First-principles data

Ba2ZnS3 in Pnma / r2SCAN / cell volume V (24 atoms): 645.6 Å³ / volume per atom: 26.90 Å³
GaB in P1, #1 / r2SCAN / cell volume V (Z = 36): 978.5 Å³ / volume per atom: 13.59 Å³
Hf2GeC in P4/mmm / PET-OMAD-S (machine-learned potential) / cell volume V: 63.39 Å³ / number of atoms in the cell: 4
TKPP in R3m, #160 / r2SCAN / cell volume V (hexagonal axes, 39 atoms): 684.8 Å³
CoMnO4 in C2/m, #12 / r²SCAN+U+rVV10 / cell volume V: 122.2 Å³ / number of formula units Z: 2
Ba16CuAl6TaSb8S40 in Cm / HSEsol / cell volume V (Z = 2): 3793 Å³
ZrGe3O8 in C2/m / MACE-MPA-0 (machine-learned potential) / cell volume V (24 atoms): 253.8 Å³ / volume per atom: 10.58 Å³
SbScO3 in R3m, #160 / PBEsol / cell volume V (hexagonal axes, 15 atoms): 217.7 Å³
chromic phosphate in Pnma, #62 / r2SCAN / cell volume V (24 atoms): 252.2 Å³ / volume per atom: 10.51 Å³
Sc3RhGaAl2Sn2 in Amm2, #38 / SevenNet-0 (machine-learned potential) / cell volume V (Z = 2): 356.8 Å³ / volume per atom: 19.82 Å³
Au6Cu in I4/mmm, #139 / EAM (force field) (remark: doubtful: the cells may differ in a second way, such as a distortion that only some of them made, so their differences needn't come from the stated change) / cell volume V (Z = 2): 227.6 Å³
Ge2Ga2O5 in P-3m1 / rev-vdW-DF2 / cell volume V: 107.0 Å³ / number of atoms in the cell: 9
MnZrSe3 in R3c, #161 / r²SCAN+rVV10 / cell volume V (hexagonal axes): 702.0 Å³ / number of formula units Z: 6
Ba2IrScO6 in Fm-3m, #225 / MS0 / cell volume V (40 atoms): 545.3 Å³ / volume per atom: 13.63 Å³
gallium orthovanadate in I-4, #82 / PET-MAD-S 1.6 (machine-learned potential) / cell volume V: 231.1 Å³ / number of atoms in the cell: 12 / volume per atom: 19.26 Å³
Li3EuSb2 in P-3m1 / r²SCAN+rVV10 / cell volume V: 134.3 Å³ / number of atoms in the cell: 6